According to r2SCAN+rVV10, LiTl3In2I6 in C2/m has a formation energy relative to the convex hull of 45 meV per atom, a cohesive energy E_c of 2.61 eV atom⁻¹, a density of 5.76 g cm⁻³ and a ΔH_f (incl. SOC) of -0.670 eV atom⁻¹.
At the DFT-HSE06 level, the Cd-Y-Fe compound Cd3Y4Fe2 in P2/m, no. 10 (in the Mg3Y4Fe2 lattice) shows a magnetic moment per atom of 0.5 μB/atom.
At the r2SCAN with HSE06 band edges level, F_O in cesium sodium titanium oxide CsNaTiO3 in Cmcm, no. 63 (Wyckoff position 8e at (0.29, 0, 0)) shows a full width at half maximum of the emission band at 300 K for hole capture at charge 0 of 0.52 eV.
According to r2SCAN + spin-orbit coupling, CB electrons in zinc gold oxide ZnAu2O4 in I41/a, no. 88 (remark: The undoped crystal's own electrons and holes change the coefficient by 10 μV/K or more up to 10¹⁸ per cm³ at 900 K, and the second set's often at heavier doping and lower temperature too. Those values hang on the gap, and on giving electrons and holes the same relaxation time. r2SCAN usually makes a gap too narrow. HSE06 gives these bands a gap of 2.74 eV) has a thermopower S with 1e+18 carriers/cm³ at 900 K of -802 μV K⁻¹, a thermopower S with 1e+19 carriers/cm³ at 900 K of -621 μV K⁻¹, a thermopower S with 1e+20 carriers/cm³ at 900 K of -423 μV K⁻¹ and a thermopower S with 1e+21 carriers/cm³ at 900 K of -225 μV K⁻¹.
According to DFT-r2SCAN, Ti2CoNiPt2Zn2 in P-4m2, no. 115 has a largest sphere-integrated spin magnetic moment of 1.63 μ_B.
At the DFT-PBEsol level, the Fe-Cd-Ag compound FeCd2Ag in P4/mmm, no. 123 ((001) biaxial strain, ε = +2%) shows a near-Fermi-level density of states (DOS, window half-width ≈ 0.2 eV) of 0.580 states/eV per atom, a mean Fermi speed of 5.127 10⁵ m/s, a DOS spin polarization near E_F of -43.87 %, a maximum local spin moment of 2.651 μ_B, an E_strain of 1.824 meV per atom and an average in-plane stress (σ_xx + σ_yy)/2 (tensile > 0) of 0.993 GPa.
At the r2SCAN+rVV10 level, C15H14BrN in Cc, no. 9 shows a magnitude of e²qQ/h at the Br site of 542 MHz and a highest-frequency Br NQR line of 272 MHz.
At the r2SCAN + spin-orbit coupling level, holes in teepleite (Na2[B(OH)4]Cl) (remark: The holes are so heavy that they may hop rather than move in bands, which the calculation assumes) shows a (PF/τ)_max (300 K) of 12 ×10¹⁰ W/(m K² s), a (PF/τ)_max (600 K) of 18 ×10¹⁰ W/(m K² s) and a (PF/τ)_max (900 K) of 18 ×10¹⁰ W/(m K² s).
At the r2SCAN with HSE06 band edges level, N_S in KHfS2F in P21/m, no. 11 (Wyckoff position 2e at (0.68, 0.25, 0.97)) (remark: further charges may be stable) shows a 0–0 transition energy for electron capture starting from charge state 0 of 2.16 eV, a reorganization energy for electron capture by the q = 0 defect of 1.01 eV, an average vibrational quantum for electron capture by a centre of charge 0 of 27 meV, a lower bound on the HR factor for electron capture at charge 0 of 38.0, a classical barrier for electron capture by multiphonon emission at a center of charge 0 of 0.32 eV and a PL peak position for radiative electron capture by the 0 charge state of 1.14 eV.
According to DFT-r2SCAN, the barium silicide BaSi in Pnma, no. 62 has a Ba 5d contribution to N(E_F) in states per eV per Ba atom of 0.23 and a Si 3p contribution to N(E_F) in states per eV per Si atom of 0.087.
At the PBEsol + spin-orbit coupling level, ullmannite-type PdSbS in P213, no. 198 shows a plasma frequency of 2.6 eV, a root mean square electron velocity on the Fermi surface of 0.32 ×10⁶ m/s, a Fermi-level density of states g(E_F) summed over spin of 0.50 per eV per atom, a λ of 0.40, an electron-phonon coupling parameter for transport of 0.39 and an energy below which phonons contribute 50% of the transport coupling constant λ_tr of 17 meV.
According to DFT-r2SCAN, a random substitutional alloy of Mo0.75Cr0.25 in Im-3m, no. 229 has a ΔH_f of 0.1 eV atom⁻¹.